DFT results

Ti2MnFe (space group P4/mmm, tetragonal)
functional: r2SCAN+SOC
magnetic anisotropy constant: 0.26 MJ/m³
magnetic anisotropy energy: 0.045 meV per magnetic atom
magnetic hardness parameter: 1.70
bound on the energy product: 23 kJ/m³
spin magnetisation: 0.34 T

sodium hexafluorovanadate(III) (space group P21/c, monoclinic)
functional: r2SCAN+U
Curie temperature: 0.49 K
mean field temperature: 0.62 K
Curie Weiss temperature: 0.62 K
magnon bandwidth: 0.22 meV
spin wave stiffness: 0.82 meV Å²
exchange stiffness: 0.01 pJ/m